First-principles data

| compound | space group | system | measured | theory | result |
|---|---|---|---|---|---|
| La₂B₃Br | P6̄m2, no. 187 | - | - | r2SCAN meta-GGA | energy above hull 2 meV/atom; cohesive energy 5.59 eV/atom; states at Fermi level 0.45 per eV per atom; unenhanced Sommerfeld coefficient 6.42 mJ/(mol K²); density 5.67 g/cm³ |
| Ni₅Si | C2/m, no. 12 | - | - | PBEsol+DMFT | electronic heat capacity coefficient γ 28.182 mJ/(mol K²) |
| Ga₅Ir₄Ru | P4/mmm, no. 123 | - | - | r2SCAN meta-GGA | energy above hull 19 meV/atom; cohesive energy 5.35 eV/atom; states at Fermi level 0.19 per eV per atom; unenhanced Sommerfeld coefficient 4.4 mJ/(mol K²); density 14.73 g/cm³; formation energy with spin-orbit coupling -0.427 eV/atom |
| Ti₆C₂O₂N | C2/m, no. 12 | - | - | r2SCAN meta-GGA | energy above hull 9 meV/atom; cohesive energy 6.72 eV/atom; states at Fermi level 0.47 per eV per atom; unenhanced Sommerfeld coefficient 12.1 mJ/(mol K²); density 5.08 g/cm³ |
| SrAl₂Cl₈ (strontium tetrachloroaluminate) | P2/c, no. 13 | - | - | r2SCAN+rVV10 | vibrational entropy (50 K) 59 J/(mol K); vibrational entropy (100 K) 151 J/(mol K); vibrational entropy (200 K) 286 J/(mol K); vibrational entropy (298 K) 380 J/(mol K); vibrational entropy (600 K) 561 J/(mol K); vibrational entropy (1000 K) 698 J/(mol K) |
| Ca₂CuO₃ (dicalcium cuprate) | Immm, no. 71 | at p = 20 GPa | - | PBEsol+DMFT | electronic heat capacity coefficient γ 4.032 mJ/(mol K²) |
| TiAlCo4 | F-43m | - | - | PBEsol+DMFT | electronic heat capacity coefficient γ 27.000 mJ/(mol K²) |
| WTaN | P4/nmm, no. 129 | - | - | r2SCAN, harmonic | ratio of the lowest phonon gap's upper edge to its lower by r2SCAN (1 if there is no gap) 1.83; zero-point energy by r2SCAN 53.6 meV per atom; vibrational entropy at 298 K by r2SCAN 72.6 J/(mol K) |
| Co₄NbTi | Pmma, no. 51 | - | - | PBEsol+DMFT | electronic heat capacity coefficient γ 37.584 mJ/(mol K²) |
| ordered Ba₀.₅Ca₀.₅ | Pmma, no. 51 | - | - | r2SCAN meta-GGA | cohesive energy 2.08 eV/atom; states at Fermi level 0.73 per eV per atom; unenhanced Sommerfeld coefficient 1.73 mJ/(mol K²); density 2.70 g/cm³ |
| SrN2 | I4/mmm | - | - | r2SCAN meta-GGA | isochoric heat capacity (50 K) 12.3 J/(mol K); isochoric heat capacity (100 K) 33.0 J/(mol K); isochoric heat capacity (200 K) 53.7 J/(mol K); isochoric heat capacity (298 K) 60.6 J/(mol K); isochoric heat capacity (600 K) 68.4 J/(mol K); isochoric heat capacity (1000 K) 72.0 J/(mol K) |
| NbSe₃ (niobium triselenide) | P2₁/m, no. 11 | - | - | r2SCAN+rVV10 | vibrational entropy (50 K) 12.0 J/(mol K); vibrational entropy (100 K) 42.8 J/(mol K); vibrational entropy (200 K) 95.6 J/(mol K); vibrational entropy (298 K) 132.0 J/(mol K); vibrational entropy (600 K) 199.2 J/(mol K); vibrational entropy (1000 K) 249.6 J/(mol K) |
| Zr₃GeC | Cmcm, no. 63 | - | - | r2SCAN meta-GGA | energy above hull 0.0 meV/atom; cohesive energy 6.62 eV/atom; states at Fermi level 0.49 per eV per atom; unenhanced Sommerfeld coefficient 5.80 mJ/(mol K²); density 6.79 g/cm³ |
| Sn₂Ag₂ScY | P3m1, no. 156 | - | - | r2SCAN meta-GGA | energy above hull 4 meV/atom; cohesive energy 3.98 eV/atom; states at Fermi level 0.15 per eV per atom; unenhanced Sommerfeld coefficient 2.10 mJ/(mol K²); density 7.17 g/cm³; formation energy with spin-orbit coupling -0.580 eV/atom |
| Pb₂PtNa | Cmcm, no. 63 | - | - | r2SCAN meta-GGA | energy above hull 0.0 meV/atom; cohesive energy 3.45 eV/atom; states at Fermi level 0.33 per eV per atom; unenhanced Sommerfeld coefficient 3.16 mJ/(mol K²); density 10.54 g/cm³; formation energy with spin-orbit coupling -0.309 eV/atom |
| Nb₂CuTe₄ | Pm, no. 6 | - | - | r2SCAN meta-GGA | energy above hull 33 meV/atom; cohesive energy 4.14 eV/atom; states at Fermi level 0.44 per eV per atom; unenhanced Sommerfeld coefficient 7.28 mJ/(mol K²); density 7.23 g/cm³; formation energy with spin-orbit coupling -0.441 eV/atom |
| In₂Au₈Mn | C2/m, no. 12 | - | - | r2SCAN meta-GGA | energy above hull 49 meV/atom; cohesive energy 3.36 eV/atom; states at Fermi level 0.29 per eV per atom; unenhanced Sommerfeld coefficient 7.5 mJ/(mol K²); density 15.51 g/cm³; formation energy with spin-orbit coupling -0.144 eV/atom |
| ordered BeSiAs₁.₅P₀.₅ | C2, no. 5 | - | - | a learned potential, harmonic, on a structure that the potential relaxed and DFT didn't | ratio of the lowest phonon gap's upper edge to its lower (1 if there is no gap) by a learned potential 1.03; zero-point energy by a learned potential 61.6 meV per atom; vibrational entropy at 298 K by a learned potential 82.0 J/(mol K) |
| LaCoTeO6 | P6322 | - | - | r2SCAN, quasi-harmonic to first order, at constant pressure, with the electrons' part, if any | heat capacity at constant pressure at 300 K by r2SCAN 164.7 J/(mol K) |
| Nb4AuC2O | P-6m2 | - | - | r2SCAN meta-GGA | energy above hull 87 meV/atom; cohesive energy 6.79 eV/atom; states at Fermi level 0.38 per eV per atom; unenhanced Sommerfeld coefficient 7.20 mJ/(mol K²); density 9.53 g/cm³; formation energy with spin-orbit coupling -0.895 eV/atom |
| PdNi₄Ti | F4̄3m, no. 216 | - | - | r2SCAN meta-GGA | energy above hull 44 meV/atom; cohesive energy 4.88 eV/atom; states at Fermi level 0.81 per eV per atom; unenhanced Sommerfeld coefficient 11.52 mJ/(mol K²); density 8.98 g/cm³ |
| zinc blende indium bismuthide (InBi) | - | - | InBi (B10 tetragonal, P4/nmm): linear thermal expansion coefficient = -85 10⁻⁶/K (along c, 298 K), Grüneisen parameter = 0.6 (298 K, approximate value) | DFT (PBEsol) | mean linear thermal expansion coefficient at 300 K 2.498 10⁻⁶/K; mean Grüneisen parameter at 300 K 0.250; heat capacity at constant pressure at 300 K 49.06 J/(mol K); entropy at 298.15 K 103.08 J/(mol K) |
| La₄C₂Se | R3̄m, no. 166 | - | - | r2SCAN+rVV10 | energy above hull 42 meV/atom; cohesive energy 5.80 eV/atom; states at Fermi level 0.52 per eV per atom; unenhanced Sommerfeld coefficient 8.54 mJ/(mol K²); density 5.90 g/cm³ |
| Sn₂Ag₂Ca | I4/mmm, no. 139 | - | - | r2SCAN meta-GGA | energy above hull 40 meV/atom; cohesive energy 3.17 eV/atom; states at Fermi level 0.34 per eV per atom; unenhanced Sommerfeld coefficient 4.00 mJ/(mol K²); density 6.69 g/cm³; formation energy with spin-orbit coupling -0.300 eV/atom |